| compound | symmetry | method | shortest distance from S to its first shell of neighbours [Å] | longest distance from S to its first shell of neighbours [Å] |
|---|---|---|---|---|
| In3GaTeSe2S | No. 10 | HSE06+D3 | 2.430 | 2.578 |